DFT results

| crystal | symmetry | theory | result |
|---|---|---|---|
| cubic LaYMgAg intermetallic | F-43m, No. 216 | r2SCAN | unit cell volume (16 atoms) 443.8 Å³ |
| rhombohedral magnesium vanadium arsenide Mg₃V₂As₃ | R32, No. 155 | PET-OMat-S (machine-learned potential) | unit cell volume (hexagonal axes, 24 atoms) 426.4 Å³ |
| monoclinic Tl₂(OH)Br | P2₁/m, No. 11 | r2SCAN+rVV10 | unit cell volume 221.8 Å³; number of formula units Z 2 |
| tetragonal Sc₃PtNi₂ intermetallic | P4/mmm, No. 123 | r2SCAN+rVV10 | unit cell volume (Z = 1) 96.87 Å³; volume per atom 16.15 Å³ |
| orthorhombic LaY₂Co intermetallic | Pnma, No. 62 | r2SCAN | unit cell volume (Z = 4) 437.8 Å³ |
| cubic hafnium gallium selenide Hf₄GaSe₈ | F-43m, No. 216 | MS1 | unit cell volume (Z = 4) 1254 Å³; volume per atom 24.12 Å³ |
| GeO2N | P2/m | r2SCAN+rVV10 | unit cell volume (8 atoms) 102.9 Å³ |
| cubic bismuth antimonide BiSb | Fm-3m, No. 225 | r2SCAN+rVV10 | unit cell volume 252.4 Å³; number of atoms in the cell 8; volume per atom 31.55 Å³ |
| cubic zinc indium selenide ZnIn₂Se₄ | Fd-3m, No. 227 | PBE | unit cell volume (56 atoms) 1477 Å³ |
| rhombohedral In₂PN | R3m, No. 160 | PBEsol | unit cell volume (hexagonal axes) 241.8 Å³; number of atoms in the cell 12; volume per atom 20.15 Å³ |
| tetragonal Zr₄HfC₂N₃ | I4/mmm, No. 139 | SevenNet-0 (machine-learned potential) | unit cell volume (20 atoms) 250.3 Å³ |
| orthorhombic tantalum molybdenum oxide Ta₂MoO₈ | Cmm2, No. 35 | optB88-vdW | unit cell volume 306.3 Å³; number of atoms in the cell 22; volume per atom 13.92 Å³ |